Simulation summary

Ba6O5 (P4/mmm, no. 123), spin-orbit: if heavy by r2SCAN with the coupling to phonons => Sommerfeld constant from r2SCAN with any spin-orbit coupling correction included 11.40 mJ/(mol K²)
Hf3TiC4 (Pm-3m) by Eliashberg theory (on r2SCAN's linear response, with PBEsol's spin-orbit correction) => Sommerfeld constant from r2SCAN with any spin-orbit coupling correction included 3.03 mJ/(mol K²), anisotropic Eliashberg Tc (r2SCAN, with any spin-orbit correction) 0.0 K, electron-phonon coupling parameter λel-ph 0.23, isotropic Eliashberg Tc 0.0 K, λep⟨(ħω)²⟩ in r²SCAN, including any correction for spin–orbit coupling 527 meV², logarithmic average phonon frequency ω_log in r2SCAN, including any spin-orbit correction 36.0 meV